First-principles data

| Formula | Symmetry | Case | Theory | Workfunction [eV] |
|---|---|---|---|---|
| YCo2Al10 | Cmcm | (110) surface, ending in 2 Al over Al | DFT-r2SCAN | 4.28 |
| Ti-Ni compound Ti2Ni | Fd-3m | (100) facet, Ti-terminated, with 4 Ti beneath | DFT-r2SCAN | 3.81 |